r2SCAN+U predicts that Ba2 La2 Ni1 O12 Te2 in #148 has an electron occupation of the 3d subshell per nickel atom of 8.2, a DOS-weighted average of E − E_VBM over occupied Ni 3d states of -2.44 eV, an electron occupation of the 5s subshell per tellurium atom of 0.7, a DOS-weighted average of E − E_VBM over occupied Te 5s states of -8.78 eV, an electron occupation of the 5p subshell per tellurium atom of 1.2 and a DOS-weighted average of E − E_VBM over occupied Te 5p states of -4.87 eV.

r2SCAN predicts that GaAlN2 in I-42d (remark: without LO-TO splitting) has a maximum zone-center phonon frequency (no LO-TO splitting) of 725 cm-1.

r2SCAN with spin–orbit coupling gives LiUO2(AsO4)·4H2O in #85 a spin-orbit-induced spin splitting in the valence band of 0.00 meV, a VB spin-splitting coefficient α of 0.00 eV Å, a conduction-band spin splitting of 0.00 meV and a conduction band spin splitting parameter α_c of 0.00 eV Å.

r2SCAN predicts that C3 Sn1 Sr2 in #12 (remark: the magnetic order is undecided) has a magnetic moment per atom of 0.03 Bohr magnetons per atom.

r2SCAN with spin–orbit coupling predicts that hole transport in Ag2 Bi2 O2 S1 Se1 in #99 (remark: The undoped crystal's own electrons and holes change the coefficient by 10 μV/K or more up to 10¹⁸ per cm³ at 600 K and up to 10¹⁹ at 900 K, and the second set's often at heavier doping and lower temperature too. Those values, of which some even have their sign reversed, hang on the gap, and on giving electrons and holes the same relaxation time. r2SCAN usually makes a gap too narrow. HSE06 gives these bands a gap of 0.92 eV) has a S (300 K, doping 1e+18 cm⁻³) of 537 μV K⁻¹, a S (300 K, doping 1e+19 cm⁻³) of 342 μV K⁻¹, a S (300 K, doping 1e+20 cm⁻³) of 173 μV K⁻¹ and a S (300 K, doping 1e+21 cm⁻³) of 81 μV K⁻¹.

r2SCAN+rVV10 predicts that CuAu-I ordered In0.5Ga0.5As in #115 (for T = 300 K) has a phonon thermal conductivity (κ_ph) of 21 W/(m K), a κ_lat without phonon-isotope scattering of 21 W/(m K), a κ_L at 100 nm grain size of 8.3 W/(m K), a lattice thermal diffusivity α_L of 14 mm²/s, a C_V per unit volume of 1.55 MJ/(m³ K) and a heat-capacity-weighted anharmonic phonon linewidth as a percentage of frequency of 0.83. In the lab, In0.5Ga0.5As (alloy, F-43m) shows a thermal conductivity of 0.05 W/(cm K) (polycrystal, lattice part, minimum of the alloy series).

mTASK predicts that AgC2N3 (silver dicyanamide) in #62 has a harmonic mean of the directional hole effective masses of 3.656 m_e.

r2SCAN gives Ba2 Ge3 Pt4 Zn1 in #115 an ω_p of 4.18 eV, a root mean square (RMS) electron velocity on the Fermi surface of 4.92 ×10⁵ m/s, a product of resistivity and mean free path of 15.4 ×10⁻¹⁶ Ω m², a smallest principal plasma frequency of 3.21 eV, a maximum Drude plasma frequency of 4.59 eV and a ρ_0λ along the best axis of 12.8 ×10⁻¹⁶ Ω m².

PET-OMat-S (machine-learned potential) predicts that C2 Mg1 Mn1 O6 in #148 ((10-10) biaxial strain, ε = -0.5%) (remark: without LO-TO splitting) has a maximum zone-center phonon frequency (no LO-TO splitting) of 1410 cm-1.

r2SCAN gives Na1 O14 P4 Rh2 in #2 a g(E_F) of 0.28 per eV per atom.

r2SCAN+rVV10 predicts that Pd3S(001) (Cmcm)/Ca2Ga2O5(010) (Ima2) has a minimum interfacial distance of 2.10 Å.

r2SCAN+U gives Na2 Ni1 O10 Si4 in #2 a paramagnetic Curie–Weiss temperature of 4.9 K.

HSE06 predicts that Ge1 Ti3 in #223 (remark: doubtful: it includes the strain energy of another functional's geometry) has a formation energy of -0.40 eV atom⁻¹.

r2SCAN predicts that As1 Ca1 Ni2 P1 in #107 has a Ca 3d partial density of states at the Fermi level per eV per Ca atom of 0.24, a Ni 3d partial density of states at the Fermi level per eV per Ni atom of 0.59, an As 4s partial density of states at the Fermi level per eV per As atom of 0.033, an As 4p partial density of states at the Fermi level per eV per As atom of 0.29 and a P 3p partial density of states at the Fermi level per eV per P atom of 0.27.

r2SCAN gives As2 Au1 Cs4 Li1 in #12 a Li-site bond length averaged over the 2 nearest neighbours of 2.498 Å.

HSE06 gives C1 Ga1 Ti3 in #63 a formation energy of -0.79 eV atom⁻¹.